orthorhombic YTa₃N₆ (space group Pmc2₁, No. 26) was studied in r²SCAN, where its mean atomic volume equals 10.7 Å³/atom.

orthorhombic Sc₂Pt₄AlGe (space group Amm2, No. 38) was studied in r²SCAN, where its electronic density of states at the Fermi level N(EF) equals 0.28 per eV per atom.

MnRuIr2 (space group P4/mmm) was studied in r²SCAN, where its electronic density of states at the Fermi level N(EF) equals 0.81 per eV per atom.

orthorhombic VWIrPt (space group Pmmm, No. 47) was studied in PBEsol, where its bulk resistivity at room temperature equals 10.7 micro-ohm cm.

Within r2SCAN + SOC, triclinic C₂₄H₂₂O₁₂P₄Rb₂ (space group P1̄, No. 2) is found to have a valence-band spin splitting Δv of 0.00 meV, a valence-band linear Rashba/Dresselhaus spin-splitting coefficient of 0.00 eV Å, a conduction band spin-splitting energy of 0.00 meV and a SOC-induced spin-splitting parameter α (conduction band) of 0.00 eV Å.

The (0001) surface of NiMn(BO3)2 (space group R-3) was studied in r2SCAN+U, where its γ_surf equals 1.21 J/m².

tetragonal CaLa₂S₂F₄ (space group I4/mmm, No. 139) (at a temperature of 600 K) was studied in r²SCAN, where its frequency at which the normalised accumulated lattice thermal conductivity reaches 50% equals 67 1/cm and its frequency at which the normalised accumulated lattice thermal conductivity reaches 90% equals 193 1/cm.

Within r²SCAN, tetragonal Ir₃InAl₂ (space group P4/mmm, No. 123) is found to have an ε′(633 nm) of 1.7 and an imaginary relative permittivity (2nk) at 633 nm of 15.